Calculated properties

1. PtCe (space group Cmcm): PBE+D3 volume of the unit cell 181.9 Å³, number of atoms in the cell 8, volume per atom 22.74 Å³
2. Bi₂SrBaLi₂ (space group P3̄m1): r2SCAN volume of the unit cell 189.0 Å³, number of formula units Z 1
3. NbTaLi₂Se₆ (space group P4/m): SevenNet-l3i5 (machine-learned potential) volume of the unit cell 239.5 Å³, number of atoms in the cell 10
4. tetragonal BaNi2As2 (space group I4/mmm): CHGNet 0.3.0 (machine-learned potential) volume of the unit cell 203.1 Å³, number of atoms in the cell 10
5. Ni₃PdGe₂Si₂ (space group Pm): PET-OMat-S (machine-learned potential) volume of the unit cell 109.3 Å³, number of atoms in the cell 8, volume per atom 13.67 Å³
6. Nb₁₁B₂N₅ (space group Pmn2₁): PBEsol volume of the unit cell 451.1 Å³, number of atoms in the cell 36
7. Pt₂Nb₂Sr (space group I4/mmm): r2SCAN+SOC volume of the unit cell 217.3 Å³, number of atoms in the cell 10
8. Ti₆C₃N₂ (space group C2/m): GFN1-xTB (tight binding) volume of the unit cell (Z = 2) 228.7 Å³
9. La2SbBr2 (space group P-3m1): r2SCAN+rVV10 volume of the unit cell (Z = 1) 173.4 Å³
10. AlScPAs (space group I4₁md): r2SCAN volume of the unit cell (16 atoms) 298.5 Å³, volume per atom 18.66 Å³
11. Cu₂Co₂MoZr₃ (space group P4mm): SevenNet-l3i5 (machine-learned potential) (remark: doubtful: it relaxed to a cell whose proportions differ from the given one's by over 8%) volume of the unit cell 127.5 Å³, number of formula units Z 1
12. BeLiH₃ (space group R3̄c): r2SCAN volume of the unit cell (hexagonal axes, 30 atoms) 186.3 Å³
13. S₃O₈ (space group P1): HSEsol volume of the unit cell (44 atoms) 771.3 Å³
14. Ca5Te3 (space group P4/nmm): r2SCAN+rVV10 volume of the unit cell (Z = 2) 565.8 Å³
15. ZnRu₃ (space group P6̄m2): HISS volume of the unit cell (Z = 1) 52.94 Å³
16. PtPdNi2Si4 (space group Pm): MACE-MPA-0 (machine-learned potential) volume of the unit cell 108.3 Å³, number of formula units Z 1
17. Ru₂Y₂I (space group P6₃/mmc): r2SCAN+rVV10 volume of the unit cell (Z = 2) 260.0 Å³
18. ZnInPTe (space group R3m): r2SCAN volume of the unit cell (hexagonal axes, 12 atoms) 324.9 Å³, volume per atom 27.07 Å³
19. Cd₆SSe₃Te₂ (space group P3m1): r2SCAN volume of the unit cell (Z = 1) 291.4 Å³
20. GeZrO₃ (space group Pm3̄m): PBEsol volume of the unit cell (Z = 1) 67.88 Å³
21. L12 InLa₃: PBEsol volume of the unit cell (4 atoms) 122.4 Å³, volume per atom 30.61 Å³
22. CdHg2ZnTe3S (space group Pm): HSE06 volume of the unit cell 249.7 Å³, number of formula units Z 1
23. GaTa₂Ge (space group R3m): PET-OMAD-S (machine-learned potential) volume of the unit cell (hexagonal axes, 12 atoms) 197.9 Å³
24. Cu₃Ba₂S₅ (space group Cmmm): PBEsol volume of the unit cell (Z = 2) 460.5 Å³